According to r2SCAN+rVV10, monoclinic Sn2La6AsSe3 in C2/m, #12 has a reflectance (450 nm) of 33 %, a reflectance (550 nm) of 32 %, a reflectance (633 nm) of 31 % and a reflectance (650 nm) of 32 %.

At the DFT (r2SCAN) level, Cu2TiAl in P63/mmc shows an interband ε2 (0.5 eV) of 20, an interband ε2 (0.75 eV) of 22, an interband ε2 (1 eV) of 24, an interband ε2 (1.25 eV) of 26, an interband ε2 (1.5 eV) of 21 and an interband ε2 (2 eV) of 20.

According to DFT (r2SCAN), rhombohedral LuBaB2O6 in R-3, #148 has a volume of 13.9 Å³/atom.

At the DFT (PBEsol) level, a neutral O interstitial in SrCuGa6 in P4/mmm (32-atom cell) shows a density of states within about 0.4 eV of the Fermi level of 0.237 states/eV per atom.